DFT results

compound & system & theory & remark & lowest stable charge state [e] \\
\hline
CuAu-type In$_{0.5}$Ga$_{0.5}$As & $\mathrm{V_{As}}$–$\mathrm{Si_{In}}$ pair, an ordered alloy & HSE06 & the host may rearrange around Si_In–v_As(0); shallow levels aren't counted & 0 \\
zinc-blende Si$_{0.5}$Ge$_{0.5}$ & $\mathrm{V_{Ge}}$–$\mathrm{P_{Si}}$ pair, an ordered alloy & HSE06 & P_Si–v_Ge(-2) can rearrange into a lower defect; shallow levels aren't counted & -2 \\